Simulation summary

crystal	space group	method	result
Ag2Zn2ThSiO4(AsO4)2	I41/acd	r2SCAN meta-GGA	conventional cell volume (Z = 8) 1947 Å³
rutile SnO2	-	DFT (PBE)	conventional cell volume (Z = 2) 78.06 Å³
monoclinic K3Sr2TaO6	C2/m, no. 12	r2SCAN meta-GGA	conventional cell volume (Z = 2) 392.6 Å³
AcAgOSe	P4/nmm	HSE06 hybrid DFT	conventional cell volume (Z = 2) 170.8 Å³
tetragonal FeTh2N4	I4/mmm, no. 139	DFT (PBEsol)	conventional cell volume (Z = 2) 173.6 Å³; volume per atom 12.40 Å³
rhombohedral Sn2C11Si	R3m, no. 160	r2SCAN meta-GGA	conventional cell volume (hexagonal axes, 42 atoms) 378.3 Å³; volume per atom 9.006 Å³
alpha-quartz SiO2	P3221	r2SCAN meta-GGA	conventional cell volume (Z = 3) 113.6 Å³; volume per atom 12.62 Å³
rhombohedral CoNi2Cu2	R-3m, no. 166	EAM (force field)	conventional cell volume (hexagonal axes) 169.8 Å³; number of atoms in the cell 15
tetragonal Mg5Sc3	I4/mmm, no. 139	MACE-MPA-0 (machine-learned potential)	conventional cell volume (16 atoms) 366.5 Å³; volume per atom 22.90 Å³
defect chalcopyrite MgGa2Se4	-	r²SCAN+rVV10	conventional cell volume 351.3 Å³; number of formula units Z 2; volume per atom 25.09 Å³
orthorhombic Au2HgSiS2Se2	Fmm2, no. 42	HSE06 hybrid DFT	conventional cell volume (32 atoms) 759.8 Å³
Na3Bi2SbSe6	C2/m	r²SCAN+rVV10	conventional cell volume (Z = 2) 624.2 Å³